| compound | space group | case | functional | remark | result |
|---|---|---|---|---|---|
| YGa$_2$(11$\bar{2}$0)/CaIn$_2$P$_2$(0001) Schottky contact | - | - | r2SCAN+rVV10 with HSE06 band edges | this method failed a lab check: a barrier's change between two metals on one substrate | Schottky barrier Φ$_n$ 0.88 eV; Schottky barrier Φ$_p$ 0.26 eV |
| calcium nickel silicide CaNi$_9$Si$_2$ | I4$_1$/amd | - | r2SCAN | - | EFG V$_{zz}$ (Ca) 0.42 ×10²¹ V/m²; quadrupole asymmetry parameter for calcium 0.00; size of the Ca NMR quadrupolar coupling C$_Q$ 0.410 MHz; frequency of the uppermost Ca NQR line 0.088 MHz; EFG V$_{zz}$ (Si) 2.67 ×10²¹ V/m²; quadrupole asymmetry parameter for silicon 0.04 |
| SrThV2O8 | I-4m2 | - | r2SCAN | - | size of the Th NMR quadrupolar coupling C$_Q$ 563 MHz; frequency of the uppermost Th NQR line 169 MHz |
| Mg2CdZnS4 | I-42m | neutral Zn vacancy, Zn-rich | r2SCAN | - | defect formation enthalpy ΔH$_f$ 4.9 eV |
| Y$_2$Sc$_3$ intermetallic | R$\bar{3}$m | - | r2SCAN | - | magnetization 0.24 T; P(E$_F$) 39 % |
| rubidium lanthanum magnesium telluride RbLaMgTe$_3$ | Cmcm | - | r2SCAN+rVV10 | - | electron mass parallel to the a-axis 0.38 m_0; electron effective mass along the b axis 0.91 m_0; electron effective mass along c 1.2 m_0 |
| Cr$_2$CoPd$_9$ intermetallic | P4/mmm | - | r2SCAN | - | volumetric mass density 10.6 g/cm3 |
| GaMgBaNaSe$_4$ | I$\bar{4}$ | - | r2SCAN | - | enthalpy of formation -1.5 eV/atom |
| francium aluminum selenide FrAlSe$_2$ | C2/c | - | r2SCAN+rVV10 | - | m$_h$* (2° from c) 1.1 m_0; hole effective mass at 2° from the normal to the bc plane 1.4 m_0 |
| Hf$_4$IrPd$_3$ intermetallic | Pm | - | r2SCAN | - | bare plasma frequency ω$_{pl}$ 2.97 eV; rms band velocity at the Fermi level 3.01 ×10⁵ m/s; interconnect figure of merit ρλ 18.2 ×10⁻¹⁶ Ω m²; smallest intraband plasma frequency 2.93 eV; plasma frequency along the direction where it is highest 3.06 eV; resistivity scaling figure of merit ρλ for the best axis 17.1 ×10⁻¹⁶ Ω m² |
| PuAg$_3$I$_2$F$_6$ | C2/m | - | r2SCAN+U | - | E above hull 114 meV/atom; volumetric mass density 5.90 g/cm3 |
| BiSb$_2$Te$_3$ | P$\bar{3}$m1 | - | r2SCAN+rVV10 | - | dω_max/dP 0.0 cm-1/GPa; Grüneisen parameter of the highest-frequency mode -0.01; min. Grüneisen γ (modes ≥ 50 cm-1) -0.01; incompressibility 30 GPa |